Computed values

PtPd2Cu [Cmmm, no. 65] by EAM (force field) => unit cell volume (8 atoms) 111.1 Å³
MgHF [P4/nmm, no. 129] by PBEsol => conventional cell volume (Z = 2) 57.07 Å³
ZnPtSb [F-43m, no. 216] by PBEsol => cell volume 234.5 Å³, number of atoms in the cell 12
NaBiP2S6 [P21, no. 4] by r2SCAN => unit-cell volume 460.6 Å³, number of atoms in the cell 20
Ba2GaBiP [P21/m, no. 11] by r²SCAN+rVV10 => unit cell volume 346.0 Å³, number of formula units Z 2
RbKNa2Se2 [P4mm] by SevenNet-0 (machine-learned potential) => conventional cell volume 187.1 Å³, number of formula units Z 1
Ga3Al2P2Sb3 [R3m, no. 160] by PET-MAD-S 1.6 (machine-learned potential) => conventional cell volume (hexagonal axes) 763.9 Å³, number of formula units Z 3
Sb5O7I [Pnn2] by HSE06 => unit cell volume 1079 Å³, number of formula units Z 4
AlPt [R-3m] by PET-OMat-S (machine-learned potential) => cell volume V (hexagonal axes) 91.22 Å³, number of atoms in the cell 6, volume per atom 15.20 Å³
TiNbCo4Al2 [P4/mmm, no. 123] by AM05 => volume of the conventional unit cell (8 atoms) 98.78 Å³
Pb2GaBiO6 [P4/mmm] by PET-OMat-S (machine-learned potential) => volume of the unit cell 141.2 Å³, number of formula units Z 1, volume per atom 14.12 Å³
Ba3Zn3AsP2H3 [R3] by PBEsol => unit cell volume (hexagonal axes) 684.1 Å³, number of formula units Z 3
Ge4Sn [Imm2, no. 44] by r2SCAN => volume of the unit cell 502.6 Å³, number of formula units Z 4
hcp magnesium [P63/mmc, no. 194] by rSCAN => volume of the conventional unit cell 44.93 Å³, number of atoms in the cell 2
HfZrSbP [P-3m1, no. 164] by r2SCAN => conventional cell volume (8 atoms) 167.4 Å³
CdCrO3 [Pnma, no. 62] by r²SCAN+U => unit-cell volume (20 atoms) 207.6 Å³
Ti3TaAl2C2 [P-3m1] by r2SCAN => cell volume (Z = 2) 223.7 Å³
K2N2Cl [C2/m, no. 12] by vdW-DF3-opt2 => volume of the unit cell 229.9 Å³, number of atoms in the cell 10
Ga3AsP2 [Cc, no. 9] by r2SCAN => unit cell volume 504.8 Å³, number of formula units Z 4
SnPtS4 [P2/m] by PBE+D3(BJ) => volume of the conventional unit cell 119.9 Å³, number of atoms in the cell 6
Na3Li3Fe2(CO3)2(PO4)2 [P1, no. 1] by r²SCAN+U => cell volume V 286.0 Å³, number of formula units Z 1, volume per atom 11.00 Å³
Li2GdZn9 [C2/m] by PBE+U => unit cell volume 764.2 Å³, number of formula units Z 4
Cu2ZnGeS2Se2 [C2, no. 5] by r2SCAN => cell volume (Z = 2) 321.2 Å³, volume per atom 20.07 Å³
ZrAuCu [P-6m2] by MACE-MPA-0 (machine-learned potential) => volume of the unit cell (3 atoms) 52.11 Å³, volume per atom 17.37 Å³
Lu4AsP3 [Pm-3m, no. 221] by PBEsol => cell volume (8 atoms) 165.4 Å³, volume per atom 20.68 Å³
cubic gallium phosphide by PBE => unit cell volume 166.7 Å³, number of atoms in the cell 8, volume per atom 20.84 Å³
K2NiP2O6 [R-3m, no. 166] by r²SCAN+U => unit-cell volume (hexagonal axes) 425.7 Å³, number of atoms in the cell 33
RuGeSi [P4/nmm, no. 129] by r²SCAN-L => volume of the unit cell 92.27 Å³, number of formula units Z 2
RbGaOSe [Pmm2, no. 25] by MACE-MPA-0 (machine-learned potential) => cell volume V (Z = 1) 95.94 Å³
NbZrSe2Te2 [C2/m] by rVV10 => cell volume (Z = 2) 324.2 Å³
TlYP2Se6 [P21, no. 4] by r2SCAN => volume of the unit cell 538.2 Å³, number of atoms in the cell 20
BSeS [P-1] by r²SCAN+rVV10 => unit-cell volume 135.4 Å³, number of formula units Z 2